First-principles data

[HSE06] ordered CaGe0.5Si0.5N2 (space group I-4), Ho on the Ca site, site 2a at 0 0 0 (remark: 4f levels left out): trap level Et − Ev (+/-) = 3.79 eV, trap depth Ec − Et (+/-) = 1.22 eV, trap level Et − Ev (-/3-) = 4.34 eV, trap depth Ec − Et (-/3-) = 0.67 eV
[r2SCAN] Al3Ru4Mn (space group Pmmm): intraband plasma frequency = 4.76 eV, rms electron group velocity at EF = 3.90 ×10⁵ m/s, ρ0 × λ = 10.1 ×10⁻¹⁶ Ω m², minimum plasma energy ħω_p = 3.69 eV, highest plasma frequency ωp in any direction = 5.86 eV, product of bulk resistivity and mean free path (ρ0λ) along the optimal axis = 7.13 ×10⁻¹⁶ Ω m²
[Boltzmann equation in the hybrid HSE06] CrCaTeO6 (space group Cc) (remark: without scattering by spins): max/min LTC anisotropy at 300 K (DFT-HSE06 + BTE) = 2.37, LTC in the most thermally resistive direction at 300 K from the phonon Boltzmann equation at the HSE06 level = 2.82 W/m-K, HSE06 lattice thermal conductivity κ_lat at 300 K, averaged over x, y and z = 5.26 W/m-K
[r2SCAN+rVV10] Np2LaCs3Se6 (space group C2/m): magnetisation μ0M = 0.22 T